First-principles data

MPB, on r2SCAN with the gap of HSE06 run on BaSrMgWO6 (space group F-43m) finished: minimum waveguide pitch (two guides, λ = 450 nm) = 715 nm